DFT (PBEsol) gives trigonal Mg3CdZn2Se6 (P3m1) a cell volume of 302.5 Å³ and a number of formula units Z of 1.
r²SCAN+rVV10 predicts that hexagonal CaCuBi (P63/mmc) has a cell volume of 146.2 Å³, a number of atoms in the cell of 6 and a volume per atom of 24.37 Å³.
r2SCAN meta-GGA gives monoclinic Zn2ScNbN4 (Pm) a cell volume of 92.88 Å³ and a number of atoms in the cell of 8.
r2SCAN meta-GGA gives monoclinic CaPb2UO6 (P21/c) a cell volume of 314.6 Å³ and a number of atoms in the cell of 20.
r²SCAN+rVV10 predicts that orthorhombic Ra3Ge2Si2Se (Pnma) has a cell volume (Z = 4) of 1078 Å³.
r2SCAN meta-GGA gives orthorhombic ZnInAlO4 (Cmcm) a cell volume of 322.6 Å³ and a number of atoms in the cell of 28.
EAM (force field) predicts that CuCo2Ni (P-6m2) has a cell volume of 45.06 Å³ and a number of atoms in the cell of 4.
r²SCAN+rVV10 predicts that trigonal NdSi3O (P-3m1) has a cell volume (Z = 4) of 389.4 Å³.
DFT (PBEsol) predicts that tetragonal Ta5Mn4Co (P4/mmm) has a cell volume (Z = 1) of 138.9 Å³ and a volume per atom of 13.89 Å³.
EAM (force field) gives PtNi2Co3 (P4/mmm) a cell volume of 69.61 Å³ and a number of atoms in the cell of 6.
DFT (PBE) gives tetragonal Li2TaNbO6 (P4/mmm) a cell volume (10 atoms) of 124.0 Å³ and a volume per atom of 12.40 Å³.
DFT (PBEsol) predicts that tetragonal MgCdZn2O4 (P-42m) has a cell volume of 102.2 Å³ and a number of atoms in the cell of 8.